Calculated properties

At the DFT (r2SCAN) level, monoclinic Mg3CdO2S2 (space group C2) shows a min. optical phonon freq. at Γ (imag. as negative) of 98.00 cm⁻¹, a mean clamped-ion dielectric constant of 4.087 and a direction-averaged n(0) of 2.022.

At the DFT (PBEsol) level, orthorhombic Sc4As3S (space group Cmmm) (-1% (001) biaxial strain) shows a min. optical phonon freq. at Γ (imag. as negative) of 114.2 cm⁻¹.

As measured, unstrained ZrO2 (phase not stated) has an electronic permittivity of 4.8 (from refractive index squared) and a refractive index of 2.19 (average index). At the DFT (PBEsol) level, monoclinic zirconia (ZrO2) (space group C2/m) (lattice parameters set to TiO2 values) shows a min. optical phonon freq. at Γ (imag. as negative) of -264.1 cm⁻¹, a mean clamped-ion dielectric constant of 4.589 and a direction-averaged n(0) of 2.142.

At the EAM (force field) level, orthorhombic TaPt (space group Pmma) (remark: doubtful: it relaxed to a cell whose proportions differ from the given one's by over 8%) shows a min. optical phonon freq. at Γ (imag. as negative) of -69.56 cm⁻¹.

According to hybrid DFT (HSE06), tetragonal Ti2TaRh (space group P4/mmm) has a min. optical phonon freq. at Γ (imag. as negative) of 128.3 cm⁻¹.

According to DFT (PBEsol), orthorhombic CaNiC2 (space group Amm2) has a min. optical phonon freq. at Γ (imag. as negative) of 213.7 cm⁻¹.

At the DFT (r2SCAN) level, Mg3V2O8 (space group Cmce) (+1% biaxial strain in the (001) plane) shows a min. optical phonon freq. at Γ (imag. as negative) of 144.8 cm⁻¹, a mean clamped-ion dielectric constant of 3.544 and a direction-averaged n(0) of 1.883.

According to hybrid DFT (HSE06), SrAgIn (space group Imm2) has a min. optical phonon freq. at Γ (imag. as negative) of 56.19 cm⁻¹.

At the r2SCAN+D3(BJ) level, Hf2ZrSnSe8 (space group P3m1) (+3.6% shear strain between [11-20] and [0001]) shows a min. optical phonon freq. at Γ (imag. as negative) of 11.82 cm⁻¹.

According to rigid-ion Morse (force field), rhombohedral tricalcium silicate (space group R3m) (-2.4% (10-10) biaxial strain) has a min. optical phonon freq. at Γ (imag. as negative) of -35.92 cm⁻¹.

At the DFT (PBEsol) level, wolframite-type zinc molybdate shows a min. optical phonon freq. at Γ (imag. as negative) of 91.53 cm⁻¹.

At the MACE-MPA-0 (machine-learned potential) level, tetragonal Ta2MoC2Si (space group I4mm) shows a min. optical phonon freq. at Γ (imag. as negative) of 80.67 cm⁻¹.

At the DFT (r2SCAN) level, orthorhombic Li2NiO2 shows a min. optical phonon freq. at Γ (imag. as negative) of 281.8 cm⁻¹, an average lattice thermal conductivity at 300 K of 33.16 W m⁻¹ K⁻¹ and an average lattice thermal conductivity of the isotopically pure crystal at 300 K of 34.55 W m⁻¹ K⁻¹.

At the DFT (PBEsol) level, trigonal BeCd2SeTe2 (space group P3m1) shows a min. optical phonon freq. at Γ (imag. as negative) of 22.79 cm⁻¹.

According to hybrid DFT (HSE06), tetragonal iron disilicide (FeSi2) (space group P4/mmm) (-1.6% (001) biaxial strain) has a min. optical phonon freq. at Γ (imag. as negative) of 239.8 cm⁻¹.

According to MACE-MPA-0 (machine-learned potential), MnCo2Ge (space group Fm-3m) (-0.8% uniaxial strain along [111]) has a min. optical phonon freq. at Γ (imag. as negative) of 207.6 cm⁻¹.

At the DFT (PBEsol) level, rhombohedral La2GaSe (space group R-3m) shows a min. optical phonon freq. at Γ (imag. as negative) of 97.47 cm⁻¹, a phonon resistivity ρph perpendicular to c at T = 300 K of 63.49 micro-ohm cm, an e-ph resistivity at 300 K (I ∥ c) of 115.5 micro-ohm cm, a total EPC strength λ of 0.490 and an electron mean free path λ (300 K) of 3.395 nm.

At the HISS level, orthorhombic scandium tantalate (ScTaO4) (space group Cmmm) shows a min. optical phonon freq. at Γ (imag. as negative) of 66.61 cm⁻¹.

At the DFT (PBEsol) level, tetragonal cadmium silicon phosphide (CdSiP2) (space group I-42d) (+2.4% [110] uniaxial strain) shows a min. optical phonon freq. at Γ (imag. as negative) of 64.01 cm⁻¹.

At the DFT (r2SCAN) level, cubic Nb2MoPt (space group Fm-3m) shows a min. optical phonon freq. at Γ (imag. as negative) of 112.5 cm⁻¹.

At the DFT (PBEsol) level, tetragonal Mg4Mn4Si3Ge (space group I4mm) (+1.5% strain along [110], no Poisson relaxation) (remark: not the ground state) shows a min. optical phonon freq. at Γ (imag. as negative) of 109.2 cm⁻¹.

At the PET-OMat-S (machine-learned potential) level, monoclinic B6As5Sb (space group Pm) shows a min. optical phonon freq. at Γ (imag. as negative) of 103.4 cm⁻¹.

According to hybrid DFT (HSE06), tetragonal ordered Mg0.2Cd0.8O (space group I4/m) (-2% (100) biaxial strain) has a min. optical phonon freq. at Γ (imag. as negative) of 100.2 cm⁻¹.

According to DFT (r2SCAN), In2GaAlAs4 (space group P-4m2) has a min. optical phonon freq. at Γ (imag. as negative) of 53.03 cm⁻¹, an average lattice thermal conductivity at 300 K of 20.00 W m⁻¹ K⁻¹, a lattice thermal conductivity perpendicular to the c axis at 300 K of 21.88 W m⁻¹ K⁻¹, a c-axis phonon thermal conductivity κph at T = 300 K of 16.25 W m⁻¹ K⁻¹ and an average lattice thermal conductivity of the isotopically pure crystal at 300 K of 20.08 W m⁻¹ K⁻¹.

At the DFT (PBEsol) level, orthorhombic SbNbO4 (space group Cmc21) (+0.8% (001) biaxial strain) shows a min. optical phonon freq. at Γ (imag. as negative) of 46.78 cm⁻¹.

At the DFT (r2SCAN) level, rhombohedral Tl2Ga2AlAs5 (space group R3m) shows a min. optical phonon freq. at Γ (imag. as negative) of 25.96 cm⁻¹.

At the DFT (PBEsol) level, cubic BaWF6 (space group Fm-3m) (+1% [001] uniaxial strain) shows a min. optical phonon freq. at Γ (imag. as negative) of 31.27 cm⁻¹.

According to hybrid DFT (HSE06), tetragonal LaRh2Si2N (space group I4/mmm) (+1.5% (100) biaxial strain) has a min. optical phonon freq. at Γ (imag. as negative) of 103.6 cm⁻¹.

According to DFT (r2SCAN), orthorhombic NbAsS (space group Immm) (+3% [001] uniaxial strain) has a min. optical phonon freq. at Γ (imag. as negative) of 72.18 cm⁻¹.

According to MACE-MPA-0 (machine-learned potential), rhombohedral PtBi2SnO6 (space group R3) has a min. optical phonon freq. at Γ (imag. as negative) of -65.48 cm⁻¹.

At the DFT (PBEsol) level, rhombohedral LuAuO2 (space group R-3m) shows a min. optical phonon freq. at Γ (imag. as negative) of 79.45 cm⁻¹, a mean clamped-ion dielectric constant of 6.058, a direction-averaged n(0) of 2.461 and a birefringence (ne − no) of -0.188.

According to DFT (r2SCAN), monoclinic NiPtCu8 (space group P2/m) has a min. optical phonon freq. at Γ (imag. as negative) of 57.11 cm⁻¹.